First-principles data

HSE06 + SOC gives electrons in kesterite Cu2ZnGeS4 (space group I-4) a (S²σ/τ)_max at T = 300 K subject to abs(S) ≥ 100 μV/K of 4.4 ×10¹⁰ W/(m K² s).
r2SCAN + SOC predicts that p-type carriers in monoclinic C$_{12}$H$_{22}$CaO$_{14}$ (space group C2) (remark: The holes are so heavy that they may hop rather than move in bands, which the calculation assumes) has a maximum PF/τ at 300 K of 5.7 ×10¹⁰ W/(m K² s), a maximum PF/τ at 600 K of 8.5 ×10¹⁰ W/(m K² s) and a maximum PF/τ at 900 K of 12 ×10¹⁰ W/(m K² s).
r2SCAN + SOC predicts that conduction electrons in monoclinic strontium copper zirconium sulfide (Sr$_2$Cu$_2$ZrS$_5$) (space group C2/m) (remark: The undoped crystal's own electrons and holes change the coefficient by 10 μV/K or more up to 10¹⁹ per cm³ at 600 K and up to 10²⁰ at 900 K, and the second set's often at heavier doping and lower temperature too. Those values hang on the gap, and on giving electrons and holes the same relaxation time. r2SCAN usually makes a gap too narrow. HSE06 gives these bands a gap of 0.91 eV) has a maximum PF/τ at 300 K of 5.5 ×10¹⁰ W/(m K² s), a maximum PF/τ at 600 K of 16 ×10¹⁰ W/(m K² s) and a maximum PF/τ at 900 K of 23 ×10¹⁰ W/(m K² s).
r2SCAN + SOC gives conduction electrons in tetragonal rubidium lithium sulfide (RbLiS) (space group P4/nmm) a (S²σ/τ)_max at T = 600 K subject to abs(S) ≥ 100 μV/K of 6.7 ×10¹⁰ W/(m K² s) and a (S²σ/τ)_max at T = 900 K subject to abs(S) ≥ 100 μV/K of 13 ×10¹⁰ W/(m K² s).
HSE06 + SOC predicts that p-type carriers in cubic NbPtGa intermetallic (space group F$\bar{4}$3m) has a maximum PF/τ at 300 K of 22 ×10¹⁰ W/(m K² s), a maximum PF/τ at 600 K of 60 ×10¹⁰ W/(m K² s) and a maximum PF/τ at 900 K of 98 ×10¹⁰ W/(m K² s).
HSE06 + SOC predicts that conduction electrons in monoclinic Cu$_2$HgSnTeS$_3$ (space group Cm) has a (S²σ/τ)_max at T = 300 K subject to abs(S) ≥ 100 μV/K of 1.2 ×10¹⁰ W/(m K² s), a (S²σ/τ)_max at T = 600 K subject to abs(S) ≥ 100 μV/K of 4.1 ×10¹⁰ W/(m K² s) and a (S²σ/τ)_max at T = 900 K subject to abs(S) ≥ 100 μV/K of 13 ×10¹⁰ W/(m K² s).
HSE06 + SOC predicts that electrons in SrBiGaO5 (space group C2/c) has a maximum PF/τ at 300 K of 2.5 ×10¹⁰ W/(m K² s), a maximum PF/τ at 600 K of 6.8 ×10¹⁰ W/(m K² s) and a maximum PF/τ at 900 K of 12 ×10¹⁰ W/(m K² s).
HSE06 + SOC predicts that electrons in Cu2ZnSiSeS3 (space group Cm) has a maximum PF/τ at 300 K of 5.0 ×10¹⁰ W/(m K² s), a maximum PF/τ at 600 K of 21 ×10¹⁰ W/(m K² s) and a maximum PF/τ at 900 K of 48 ×10¹⁰ W/(m K² s).
r2SCAN + SOC predicts that conduction electrons in hexagonal LiCdBO$_3$ (space group P$\bar{6}$) has a maximum PF/τ at 300 K of 2.9 ×10¹⁰ W/(m K² s), a maximum PF/τ at 600 K of 8.1 ×10¹⁰ W/(m K² s) and a maximum PF/τ at 900 K of 15 ×10¹⁰ W/(m K² s).
r2SCAN + SOC gives conduction electrons in B2 AgF (remark: The undoped crystal's own electrons and holes change the coefficient by 10 μV/K or more up to 10¹⁹ per cm³ at 300 K, up to 10²⁰ at 600 K and up to 10²⁰ at 900 K, and the second set's often at heavier doping and lower temperature too. Those values hang on the overlap, and on giving electrons and holes the same relaxation time. r2SCAN can close a real gap. HSE06 gives these bands a gap of 1.18 eV) a maximum PF/τ at 300 K of 1.6 ×10¹⁰ W/(m K² s), a maximum PF/τ at 600 K of 4.7 ×10¹⁰ W/(m K² s) and a maximum PF/τ at 900 K of 8.4 ×10¹⁰ W/(m K² s).
HSE06 + SOC gives conduction electrons in trigonal calcium silver aluminum fluoride (CaAgAlF$_6$) (space group P$\bar{3}$1c) a maximum PF/τ at 300 K of 3.2 ×10¹⁰ W/(m K² s) and a maximum PF/τ at 600 K of 9.2 ×10¹⁰ W/(m K² s).
r2SCAN + SOC predicts that conduction electrons in monoclinic indium aluminum tin fluoride (InAlSnF$_6$) (space group Cm) has a (S²σ/τ)_max at T = 300 K subject to abs(S) ≥ 100 μV/K of 6.0 ×10¹⁰ W/(m K² s).